When monoclinic Cu$_2$As$_2$O$_7$ (copper(II) pyroarsenate) (C2/m) is calculated with DFT-PBEsol, the volume of the unit cell (22 atoms) is 273.9 Å³. When tetragonal AgAuSc (P4/mmm) is calculated with DFT-PBEsol, the conventional cell volume is 107.3 Å³ and the number of atoms in the cell is 6.